DFT results

r²SCAN gives the NaCl-type BaO(100) surface (on: cation) (remark: with the NH3 split) an E_ads(NH3) on a metal or metalloid ion of -0.66 eV.